We ran r²SCAN with spin–orbit coupling on Cu2Sr4O7 (P21/c, monoclinic) (remark: The undoped crystal's own electrons and holes change the coefficient by 10 μV/K or more up to 10¹⁹ per cm³ at 900 K, and the second set's often at heavier doping and lower temperature too. Those values hang on the gap, and on giving electrons and holes the same relaxation time. r2SCAN usually makes a gap too narrow) and found that its relaxation-time-normalized electrical conductivity of the undoped crystal at 600 K is 0.00026 ×10¹⁸ per Ω m s and its relaxation-time-normalized electrical conductivity of the undoped crystal at 900 K is 0.011 ×10¹⁸ per Ω m s.

We ran DFT-r2SCAN on Ni17S18 (R-3m, rhombohedral) and found that its incompressibility is 108 GPa.

When Zn2Mg3O5 (R-3m, rhombohedral) is calculated with DFT-PBEsol, the V/N is 9.5 Å³ per atom.

When a Li-for-Mg substitution in double perovskite PtMgLa2O6 (in the growth environment that most promotes this defect) is calculated with r²SCAN with HSE06 band edges (remark: further charges may be stable), the formation energy (EF = Eg/2) is -0.93 eV.

We ran DFT-r2SCAN on Ag4HgGe2S7 (Cc) and found that its B/G ratio is 3.58, its P-wave velocity VP is 3.67 km s⁻¹, its shear-wave speed cs is 1.66 km s⁻¹, its average acoustic velocity is 1.87 km s⁻¹, its Debye temperature (ΘD) is 196 K and its κ_min is 0.48 W m⁻¹ K⁻¹.

We ran DFT-r2SCAN on SnAg2F6 (P42/mnm, tetragonal) and found that its E_hull is 9 meV/atom, its energy of cohesion is 3.64 eV/atom, its mass density is 5.05 g/cm^3 and its formation energy with SOC is -2.053 eV/atom.

When the (110) surface of thorium germanate (ThGeO4) (P21/c, monoclinic) is calculated with DFT-r2SCAN, the surface energy is 0.71 J/m².

We ran DFT-r2SCAN on In2Y2Ba (P4/mbm, tetragonal) and found that its electric field gradient (EFG) Vzz at indium nuclei is -13.8 ×10²¹ V/m², its η of the EFG at In is 0.83, its absolute value of the nuclear quadrupole coupling constant of indium is 257 MHz and its highest zero-field quadrupole resonance frequency of the In nuclei is 40.4 MHz.

We ran DFT-r2SCAN on the Pd2Nd5O12(11-2) surface (C2/m, monoclinic) and found that its surface energy is 0.94 J/m².

We ran DFT-HSE06 on Bi3GaAl2Rb3H3 (R3, rhombohedral) (under uniaxial strain of +2% in the [1-100] direction) (remark: without LO-TO splitting) and found that its highest optical phonon frequency at Γ is 1605 cm⁻¹.

We ran DFT-r2SCAN on cadmium selenide (CdSe) (Pm-3n, cubic) (temperature: 300) and found that its κL along c at room temperature (r2SCAN-BTE) is 1.71 W m⁻¹ K⁻¹. When CdSe (hexagonal, point group 6mm, P63mc) is measured, the thermal conductivity is 6.9 W/(m K) (single crystal, along c, 293 K).

When Cu6CrO8 (Pm-3) is calculated with r²SCAN+U, the enthalpy of formation is -0.95 eV/atom.